Formula, Symmetry, Case, Method, Remark, Result
ErFe6Sn6, Cmcm, -, r2SCAN meta-GGA, -, Er 5d projected DOS at the Fermi level (states/eV per Er atom) 0.60; Fe 3d projected DOS at the Fermi level (states/eV per Fe atom) 0.50; Sn 5s projected DOS at the Fermi level (states/eV per Sn atom) 0.035; Sn 5p projected DOS at the Fermi level (states/eV per Sn atom) 0.16
SeO₂, P2₁2₁2₁, at 300 kelvin, r2SCAN+rVV10, -, median heat-carrier MFP 11 nm; median group velocity vg of the heat carriers 2.3 km s⁻¹; median relaxation time of heat-carrying phonons 4.6 ps
RbBeUS₄, P2₁/m, -, r2SCAN meta-GGA, -, Vzz(Rb) 3.06 ×10²¹ V/m²; EFG asymmetry (Rb) 0.77; Rb quadrupolar coupling magnitude 9.87 MHz; highest Rb NQR frequency 5.39 MHz; Vzz(Be) -0.086 ×10²¹ V/m²; EFG asymmetry (Be) 0.39
Cd4Se3S, Pmn21, (110) surface, r2SCAN meta-GGA, -, surface energy γ 0.34 J/m2
Si8C7Ge, F-43m, "P substituting for C (site 2 of 2), 1 in 28", r2SCAN meta-GGA, "doubtful: the moment doesn't fit the electron count, so bands are partly filled on this k-mesh", net spin magnetic moment per cell 0.750 μ_B; largest local spin magnetic moment μ_spin 0.006 μ_B
ZnInPS, R3m, -, r2SCAN + SOC, -, σaa/τ at zero doping and T = 600 K 2.9e-05 ×10¹⁸ per Ω m s; σaa/τ at zero doping and T = 900 K 0.0029 ×10¹⁸ per Ω m s; relaxation-time-normalized electrical conductivity of the undoped crystal parallel to the c axis at 600 K 2.3e-05 ×10¹⁸ per Ω m s; relaxation-time-normalized electrical conductivity of the undoped crystal parallel to the c axis at 900 K 0.0023 ×10¹⁸ per Ω m s
Cu₂MgSiTe₄, I4̄2m, -, r2SCAN meta-GGA, -, magnetization M 0.00 μ_B/atom
La3Ga4Si6, P-3m1, -, r2SCAN meta-GGA, -, reflectance at 450 nm 50 %; reflectance at 550 nm 47 %; reflectance at 633 nm 49 %; reflectance at 650 nm 50 %